[r²SCAN with HSE06 band edges] BaLa2PdO5 (P4/mbm), N on O's site, site 8k at 0.36 0.86 0.24: photoluminescence linewidth at 300 K for recombination of a conduction-band electron with the defect in charge state 0 = 0.53 eV
[r²SCAN] Ag6Zn3F14 (No. 143): magnetic moment = 0.00 μB per atom
[r²SCAN] GdY15O24 (No. 5), 600 K: phonon thermal conductivity in the a direction inside one 100 nm grain = 3.5 W/m·K, κL along b in a single 100 nm grain = 3.6 W/m·K, intragrain lattice thermal conductivity along c for a grain size of 100 nm = 3.6 W/m·K
[r²SCAN] BaAu (No. 194): DOS near EF (about ±0.4 eV) = 0.703 states/eV per atom, max. Γ phonon freq. (computed cell) = 106.5 cm-1
[r²SCAN+rVV10] C9H14O2 (No. 4): ΔE_hull = 128 meV per atom, energy of cohesion = 4.57 eV atom⁻¹, volumetric mass density = 1.29 g/cc
[r²SCAN+rVV10] Lu3Cu3Sb4 (I-43d): incompressibility = 90 GPa
[r²SCAN+rVV10] CaSn5Te6 (C2/m): phonon contribution to the Helmholtz free energy (T = 50 K) = 14 meV per atom, phonon contribution to the Helmholtz free energy (T = 200 K) = -30 meV per atom, phonon contribution to the Helmholtz free energy (T = 298 K) = -76 meV per atom, phonon contribution to the Helmholtz free energy (T = 600 K) = -262 meV per atom, phonon contribution to the Helmholtz free energy (T = 1000 K) = -569 meV per atom
[GGA-PBEsol] CdGa2Se4 (P-42m): lowest Γ-point phonon frequency excluding acoustic modes (imaginary reported as negative) = 57.49 cm-1
[r²SCAN] Ca2UN3 (Immm): average volume per atom = 14.8 A^3/atom
[r²SCAN+U] NaNpI6 (No. 148): ⟨q_Bader⟩(Na) = 0.87 e, ⟨q_Bader⟩(Np) = 1.89 e, ⟨q_Bader⟩(I) = -0.46 e
[r²SCAN] PdNiSn2 (No. 99), +4.5% isotropic strain within the (001) plane: lattice strain Δd/d0 of the (001) planes = -2.107 %
[GGA-PBEsol] La2GaNiO6 (No. 148): lowest Γ-point phonon frequency excluding acoustic modes (imaginary reported as negative) = 35.27 cm-1
[r²SCAN] cubic indium oxide, molybdenum–oxygen defect pair (Mo(In)–O(i)): metastable E(+3/+2) - E_VBM = 0.45 eV, metastable E(+2/+1) - E_VBM = 0.20 eV
[r²SCAN] Ca2MgAl (No. 123): density of electronic states at εF = 0.51 per eV per atom
[r²SCAN with HSE06 band edges] olivine-type calcium orthogermanate, germanium-on-calcium antisite (GeCa), crystallographic site 4a located at 0, 0, 0 (remark: further charges may be stable): ZPL position for hole capture by a center of charge 0 = 2.76 eV, dFC (hole capture, initial charge state 0) = 1.39 eV, mean energy of the phonons coupled to hole capture by a centre of charge 0 = 47 meV, lower limit of the Huang-Rhys parameter for hole capture at q = 0 = 29.7, classical hole capture barrier (q = 0) = 0.33 eV, free-to-bound emission peak (radiative hole capture, initial q = 0) = 1.36 eV
[r²SCAN+DMFT at 600 K with a fixed double counting, paramagnetic] Fe5Pt3 (No. 65): DMFT spectral gap in the paramagnetic state = 0.0 eV, largest DMFT instantaneous on-site magnetic moment (z component) = 2.66 μB, largest PM-state long-lived site magnetic moment along one axis calculated with DMFT = 2.30 μB